{"formula": "tetragonal CrNi₅", "sg": "P4/mmm, #123", "xc": "MEAM (force field)", "unit cell volume (6 atoms) [Å³]": 66.53}
{"formula": "Sr3PdGa5", "sg": "P-62m", "xc": "r2SCAN", "cell volume [Å³]": 229.3, "number of formula units Z": 1, "volume per atom [Å³]": 25.48}
{"formula": "cubic Mg₃CdO₄", "sg": "Pm3̄m, #221", "xc": "PET-OMAD-S (machine-learned potential)", "volume of the conventional unit cell [Å³]": 84.96, "number of formula units Z": 1}
{"formula": "rhombohedral AgAlPCl", "sg": "R3m, #160", "xc": "vdW-DF-cx", "cell volume V (hexagonal axes) [Å³]": 232.7, "number of atoms in the cell": 12, "volume per atom [Å³]": 19.39}
{"formula": "monoclinic TaVO₅", "sg": "P2/m, #10", "xc": "PBEsol", "unit-cell volume (Z = 2) [Å³]": 174.6}
{"formula": "Zr2Nb3Mo", "sg": "R-3m", "xc": "r2SCAN", "unit cell volume (hexagonal axes, Z = 3) [Å³]": 354.2}
{"formula": "rhombohedral Na₂TlGdCl₆", "sg": "R3̄, #148", "xc": "r2SCAN+rVV10", "unit cell volume (hexagonal axes) [Å³]": 886.2, "number of formula units Z": 3, "volume per atom [Å³]": 29.54}
{"formula": "triclinic Mg₂TiNbO₅N", "sg": "P1, #1", "xc": "r2SCAN", "conventional cell volume [Å³]": 107.8, "number of formula units Z": 1}
{"formula": "Cu3SbS4", "sg": "P-43m", "xc": "LDA", "cell volume (8 atoms) [Å³]": 147.1, "volume per atom [Å³]": 18.38}
{"formula": "tetragonal ScSi₂NbO₈", "sg": "I4̄m2, #119", "xc": "LDA", "unit cell volume (Z = 2) [Å³]": 242.7}
{"formula": "trigonal Fe₃CoSb₄", "sg": "P3̄m1, #164", "xc": "r2SCAN", "cell volume [Å³]": 144.0, "number of atoms in the cell": 8}
{"formula": "LaCu2SiAs", "sg": "I4mm", "xc": "BLYP", "unit cell volume (Z = 2) [Å³]": 192.3, "volume per atom [Å³]": 19.23}